Simulation summary

DFT-PBE run on Si3C5 in P3m1, #156 finished: volume of the unit cell = 75.74 Å³, number of formula units Z = 1
DFT-PBEsol run on CsAuSe2 in P4/mbm, #127 finished: volume of the unit cell = 252.8 Å³, number of formula units Z = 2
AM05 run on Li2Pd3B in P4332, #212 finished: volume of the unit cell (Z = 4) = 304.6 Å³
DFT-r2SCAN run on Ti2In2N in R-3m, #166 finished: volume of the unit cell (hexagonal axes) = 247.2 Å³, number of formula units Z = 3
DFT-PBE run on perovskite-type LuRh3B finished: volume of the unit cell = 73.11 Å³, number of formula units Z = 1
DFT-PBEsol run on Ga2AlN2Sb in P3m1, #156 finished: volume of the unit cell (Z = 1) = 94.67 Å³
r²SCAN+U run on K2MnCl4 in I-42m, #121 finished: volume of the unit cell (14 atoms) = 576.0 Å³
DFT-PBEsol run on Pt2Co3 in R-3m, #166 finished: volume of the unit cell (hexagonal axes) = 189.6 Å³, number of atoms in the cell = 15, volume per atom = 12.64 Å³
DFT-r2SCAN run on Sr4Zn3GaH4 in Pm, #6 finished: volume of the unit cell (Z = 1) = 264.6 Å³
DFT-PBE run on TaNb2N3 in Amm2, #38 finished: volume of the unit cell (24 atoms) = 257.3 Å³
vdW-DF-cx run on CuNbF6 in Fm-3m, #225 finished: volume of the unit cell = 543.0 Å³, number of atoms in the cell = 32
DFT-r2SCAN run on Na2LiBO3 in P-1, #2 finished: volume of the unit cell (Z = 2) = 147.0 Å³, volume per atom = 10.50 Å³
r²SCAN+rVV10 run on Pt2NiPdSe8 in P-1, #2 finished: volume of the unit cell = 238.6 Å³, number of atoms in the cell = 12
DFT-r2SCAN run on WSnO4 in Cmmm, #65 finished: volume of the unit cell (12 atoms) = 141.5 Å³, volume per atom = 11.80 Å³
DFT-PBEsol run on Ba4Cu4P2SbAs in Imm2, #44 finished: volume of the unit cell = 589.1 Å³, number of formula units Z = 2
rev-vdW-DF2 run on CaThSi2Se6 in R3, #146 finished: volume of the unit cell (hexagonal axes) = 837.6 Å³, number of atoms in the cell = 30
DFT-r2SCAN run on Ti2Fe3Al in P63/mmc, #194 finished: volume of the unit cell (Z = 2) = 162.2 Å³
MACE-MPA-0 (machine-learned potential) run on Al7N2P4As in R3m, #160 finished: volume of the unit cell (hexagonal axes, 42 atoms) = 756.2 Å³
PET-OMat-S (machine-learned potential) run on Ni4Cu in C2/m, #12 finished: volume of the unit cell (10 atoms) = 109.3 Å³
DFT-r2SCAN run on Mg3Rh4Si in I4/mmm finished: volume of the unit cell (Z = 2) = 222.4 Å³
DFT-PBE run on MoW2O9 in Cmmm, #65 finished: volume of the unit cell = 366.4 Å³, number of atoms in the cell = 24, volume per atom = 15.27 Å³
DFT-r2SCAN run on GaIn2P2As in Cm, #8 finished: volume of the unit cell (Z = 4) = 592.4 Å³, volume per atom = 24.68 Å³
DFT-PBEsol run on KCdCl2Br in P4/mmm, #123 finished: volume of the unit cell (Z = 1) = 145.0 Å³
r²SCAN+D3(BJ) run on Ag2CuSbSe4 in I-4, #82 finished: volume of the unit cell = 404.9 Å³, number of formula units Z = 2
DFT-HSE06 run on BSe in C2/m, #12 finished: volume of the unit cell = 464.4 Å³, number of atoms in the cell = 24, volume per atom = 19.35 Å³
DFT-HSE06 run on hexagonal YH3O3 in P63/m finished: volume of the unit cell = 120.7 Å³, number of formula units Z = 2, volume per atom = 8.619 Å³
optB88-vdW run on InGa3As2Sb2 in Amm2, #38 finished: volume of the unit cell = 451.5 Å³, number of formula units Z = 2
DFT-r2SCAN run on Y2Ta2GeSi in P4mm finished: volume of the unit cell = 125.3 Å³, number of formula units Z = 1, volume per atom = 20.88 Å³
DFT-PBEsol run on SrCaZr2O6 in P4/mmm, #123 finished: volume of the unit cell = 139.3 Å³, number of formula units Z = 1
DFT-PBEsol run on Sc3RuGa2Al3 in P-62m, #189 finished: volume of the unit cell (9 atoms) = 155.5 Å³
r²SCAN+rVV10 run on C9H12N2O3 in P-1, #2 finished: volume of the unit cell (52 atoms) = 438.4 Å³
rVV10 run on Al2SeSBr2 in P-1, #2 (remark: doubtful: it relaxed to a cell whose proportions differ from the given one's by over 8%) finished: volume of the unit cell = 327.3 Å³, number of formula units Z = 2